DFT results

Tm$_{2}$CO (space group No. 166) was studied in r2SCAN, where its cell volume V (hexagonal axes) equals 172.1 Å³, its number of atoms in the cell equals 12 and its volume per atom equals 14.34 Å³.